Calculated properties

MgMnSn [P4/nmm]
functional: r2SCAN
net magnetic moment: 0.00 μB per formula unit

BaCa7Br8F8 [Pmm2]
functional: vdW-DF3-opt2
net magnetic moment: 0.00 μB per formula unit

KAsBr6 [R-3]
functional: r2SCAN+rVV10
net magnetic moment: 0.00 μB per formula unit

CaYO(BO3) [Pnma]
functional: r2SCAN
net magnetic moment: 0.00 μB per formula unit

calcium platinum boride (Ca2Pt9B4) [P-6m2]
functional: r2SCAN
net magnetic moment: 0.00 μB per formula unit

K2Mn5Cl12 [P-1]
functional: r2SCAN+U+rVV10
net magnetic moment: 0.00 μB per formula unit

lanthanum rhodium oxide (LaRh2O6) [P-31m]
functional: PBEsol
remark: other calculations of this phase find no net moment
net magnetic moment: 2.58 μB per formula unit

tantalum niobium nitride (TaNb2N3) [P-62m]
functional: r2SCAN
net magnetic moment: 0.00 μB per formula unit